{"formula": "La2MnSn", "sg": "R3m", "xc": "DFT-PBEsol", "remark": "not the ground state", "conventional cell volume (hexagonal axes, Z = 3) [Å³]": 308.3}
{"formula": "hexagonal Hf3MnBe5", "sg": "P-62m, #189", "xc": "DFT-r2SCAN", "conventional cell volume [Å³]": 123.2, "number of atoms in the cell": 9, "volume per atom [Å³]": 13.69}
{"formula": "trigonal RbSrCrCl6", "sg": "P-31c, #163", "xc": "r2SCAN+U+rVV10", "conventional cell volume (Z = 2) [Å³]": 552.4, "volume per atom [Å³]": 30.69}
{"formula": "defect chalcopyrite CdIn2Se4", "xc": "DFT-r2SCAN", "conventional cell volume [Å³]": 411.6, "number of atoms in the cell": 14, "volume per atom [Å³]": 29.40}
{"formula": "tetragonal CdSiN2", "sg": "I-4m2, #119", "xc": "HISS", "conventional cell volume [Å³]": 152.7, "number of atoms in the cell": 8}
{"formula": "tetragonal VNi2Pt", "sg": "I-4m2, #119", "xc": "DFT-r2SCAN", "conventional cell volume (8 atoms) [Å³]": 97.68, "volume per atom [Å³]": 12.21}
{"formula": "monoclinic Ge2Si", "sg": "C2/m, #12", "xc": "AM05", "conventional cell volume [Å³]": 264.5, "number of atoms in the cell": 12}
{"formula": "tetragonal Mg2Hg3Se5", "sg": "I-4m2, #119", "xc": "PET-MAD-S 1.6 (machine-learned potential)", "conventional cell volume [Å³]": 566.9, "number of formula units Z": 2}
{"formula": "rhombohedral Si2S3", "sg": "R-3, #148", "xc": "r2SCAN+rVV10", "conventional cell volume (hexagonal axes) [Å³]": 682.8, "number of atoms in the cell": 30, "volume per atom [Å³]": 22.76}
{"formula": "hexagonal SrNiO3", "xc": "PET-MAD-S 1.6 (machine-learned potential)", "conventional cell volume [Å³]": 119.1, "number of formula units Z": 2}
{"formula": "Nb", "xc": "CHGNet 0.3.0 (machine-learned potential)", "conventional cell volume [Å³]": 36.93, "number of atoms in the cell": 2, "volume per atom [Å³]": 18.46}
{"formula": "monoclinic C9H14Br2N4", "sg": "P21/m, #11", "xc": "r2SCAN+rVV10", "conventional cell volume [Å³]": 594.5, "number of formula units Z": 2}